Fe2InCu3S6 (space group C2) / HSE06 (remark: not the ground state; doubtful: it includes the strain energy of another functional's geometry) / CuInS2–CuFeS2 mixing energy (P-4m2 endmembers as reference): -333.6 meV/atom